First-principles data

Task: estimate the DFT (PBEsol) result for hafnium monohydride (R3̄m).
Answer: ρ_el-ph (T = 300 K, lowest-resistivity direction) 33.70 μΩ-cm, electrical resistivity anisotropy ratio (max/min) 1.25, phonon-limited electrical resistivity at 77 K from the Ziman formula 6.95 μΩ-cm, relative temperature coefficient of the electron-phonon resistivity, d(ln ρ)/dT, at 300 K 0.38 % per K, τ_Drude(300 K) 6.5 fs and PBEsol plasma energy 4.56 eV

Q: What does r2SCAN meta-GGA give for MoGeSi (I4mm)?
A: The K_0 is 196 GPa.

Task: estimate the DFT (PBEsol) result for Sc₂B (scandium boride) (R3̄m) (wavelength: 633, thickness: 10).
Answer: CIELAB b* 21, CIELAB chroma 22, solar absorptivity of a planar surface 40 %, light transmittance τ_v of a layer of thickness 10 nm under daylight illumination 48 %, hyperbolic bandwidth 0.00 eV and difference in %R between polarizations (λ = 633 nm) 1 points

Q: What does r2SCAN meta-GGA give for AcBiNb2O8 (C2)?
A: The density ρ is 7.40 g/cc and the E_coh is 6.29 eV/atom.

Q: What does DFT (PBEsol) give for hcp hafnium (P6₃/mmc) (6 GPa)?
A: The Debye characteristic temperature from elastic data is 244.6 K.
Measurements on Hf (P63/mmc) at ambient pressure find a Debye temperature of 252 K (99.96% purity).

Q: What does r²SCAN+rVV10 give for BeHF (Cmc2₁)?
A: The density ρ is 1.85 g/cc, the E_hull (compound itself excluded from the hull) is 72 meV per atom and the E_coh is 4.09 eV/atom.

Q: What does SevenNet-l3i5+D3(BJ) (machine-learned potential) give for an atomically thin sheet of β-gallium(II) selenide (P6₃/mmc) (1L nanosheet)?
A: The cleaving energy is 0.31 J/m^2.

Q: What does PBE+D3(BJ) give for a sheet of WMo2Re2S10 (Cm) (2 layers)?
A: The cleaving energy is 0.55 J/m^2.

Task: estimate the r2SCAN meta-GGA result for TiCu₄Zn intermetallic (F4̄3m).
Answer: density ρ 7.95 g/cc, E_coh 3.69 eV/atom and total DOS at the Fermi energy 0.26 per eV per atom

Task: estimate the DFT-LDA result for rock salt scandium monosulfide.
Answer: K_0 120 GPa

Task: estimate the DFT (PBE) result for body-centered cubic tellurium.
Answer: net magnetization 0.00 μB per atom

Task: estimate the r2SCAN meta-GGA result for MnNiSbAs (P3m1).
Answer: net magnetization 0.00 μB per atom

Task: estimate the r2SCAN meta-GGA result for W₂RhAl₅ intermetallic (P4/mmm).
Answer: average volume per atom 14.8 Å³ per atom

Q: What does r²SCAN+D4 give for PBr₄ (Cm)?
A: The net magnetization is 0.00 μB per atom.

Q: What does DFT-LDA give for hcp elemental silver (P6₃/mmc)?
A: The density of states N(E) averaged over approximately E_F ± 0.2 eV is 0.290 states/eV per atom and the average electron speed at the Fermi level is 12.88 10⁵ m/s.

Task: estimate the HSE06+D3 result for BaCuScTe₃ (barium copper scandium telluride) (Cmcm).
Answer: calculated band gap 0.71 eV